{"formula": "InPt2Np2", "sg": "P4/mbm", "xc": "r2SCAN", "remark": "not the ground state", "net moment [μB/formula unit]": 7.53}
{"formula": "HfTaB4", "sg": "P6/mmm", "xc": "r2SCAN", "net magnetic moment per f.u. [Bohr magnetons]": 0.00}
{"formula": "CuLiP2S6", "sg": "P42/m", "xc": "r2SCAN", "magnetic moment [μB/formula unit]": 0.00}
{"formula": "pyrargyrite Ag3SbS3", "sg": "R3c", "xc": "r2SCAN+rVV10", "magnetic moment per formula unit [μB]": 0.00}
{"formula": "β-Mg2P2O7", "xc": "r2SCAN", "total magnetic moment per formula unit [μB]": 0.00}
{"formula": "Ir2BaSb2", "sg": "P21/m", "xc": "r2SCAN", "total spin moment [μB per formula unit]": 0.00}
{"formula": "GaMo2Ti", "sg": "Fm-3m", "xc": "r2SCAN", "magnetic moment [μB per formula unit]": 1.65}
{"formula": "GaLiSiO4", "sg": "Imma", "xc": "r2SCAN", "magnetic moment per formula unit [μB]": 0.00}
{"formula": "SnNiO3", "sg": "R-3", "xc": "PBEsol", "remark": "other calculations of this phase find no net moment", "net magnetic moment [μB per formula unit]": 2.0}
{"formula": "Ti3MnCo4", "sg": "R-3m", "xc": "r2SCAN", "total magnetic moment [μB/formula unit]": 6.87}
{"formula": "NpPa3Rb4O12", "sg": "Im-3m", "xc": "r2SCAN", "total magnetic moment [μB/formula unit]": 0.00}
{"formula": "Mn2La3As2F7", "sg": "Imm2", "xc": "r2SCAN+U", "total magnetic moment [μB per formula unit]": 0.00}
{"formula": "Ca2NiFeO6", "sg": "R-3", "xc": "r2SCAN+U", "total magnetic moment per formula unit [μB]": 4.0}
{"formula": "Pb4HgCo", "sg": "I422", "xc": "revTPSS", "remark": "another spin order may be lower", "net magnetic moment [μB per formula unit]": 1.36}
{"formula": "NiRh2IrAl4", "sg": "P4/mmm", "xc": "r2SCAN", "magnetic moment [μB/formula unit]": 0.00}
{"formula": "CdAu4", "sg": "I4/m", "xc": "r2SCAN", "net magnetic moment per f.u. [Bohr magnetons]": 0.00}